Within r²SCAN shifted to the HSE06 gap, Li2CdO2 (#164) is found to have a refractive index at long wavelengths of 1.90, an electronic permittivity of 3.60, a refractive index at 589 nm of 1.94, a birefringence at long wavelengths of 0.031, a birefringence at 589 nm of 0.035 and a Abbe number of 28.
Within r²SCAN+U shifted to the HSE06 gap, Mn3CrP6Te2O24 (#1) is found to have a refractive index at long wavelengths of 1.77, an electronic permittivity of 3.14, a refractive index at 589 nm of 1.81, a birefringence at long wavelengths of 0.090, a birefringence at 589 nm of 0.112 and a Abbe number of 27.
DyCo(CN)6·4H2O (#63) was studied in r²SCAN+rVV10 shifted to the HSE06 gap, where its refractive index at long wavelengths equals 1.64, its electronic permittivity equals 2.69, its refractive index at 589 nm equals 1.66, its birefringence at long wavelengths equals 0.009, its birefringence at 589 nm equals 0.010 and its Abbe number equals 52.
Within r²SCAN+U shifted to the HSE06 gap, CsCrMoF6 (#15) is found to have a refractive index at long wavelengths of 1.46, an electronic permittivity of 2.12, a refractive index at 589 nm of 1.47, a birefringence at long wavelengths of 0.020, a birefringence at 589 nm of 0.021 and a Abbe number of 69.
Within r²SCAN+rVV10 shifted to the HSE06 gap, MgCdSe2 (#8) is found to have a refractive index at long wavelengths of 2.26, an electronic permittivity of 5.12, a refractive index at 589 nm of 2.41, a birefringence at long wavelengths of 0.016, a birefringence at 589 nm of 0.025 and an onset of direct absorption at 1 per μm of 2.55 eV.
Within r²SCAN shifted to the HSE06 gap, TlCaHfF7 (Cmcm) is found to have a refractive index at long wavelengths of 1.58, an electronic permittivity of 2.51, a refractive index at 589 nm of 1.60, a birefringence at long wavelengths of 0.009, a birefringence at 589 nm of 0.010 and a Abbe number of 53.
Within r²SCAN+U shifted to the HSE06 gap, ZnMo2O4 (#227) is found to have a refractive index at long wavelengths of 2.25, an electronic permittivity of 5.05, a refractive index at 589 nm of 2.34, an onset of direct absorption at 1 per μm of 3.09 eV, a calculated onset above band gap of 0.65 eV and an onset of direct absorption at 10 per μm of 3.76 eV.
Within r²SCAN+U shifted to the HSE06 gap, K2Mn(OH)6 (#148) is found to have a refractive index at long wavelengths of 1.75, an electronic permittivity of 3.05, a refractive index at 589 nm of 1.79, a birefringence at long wavelengths of 0.033, a birefringence at 589 nm of 0.038 and a Abbe number of 26.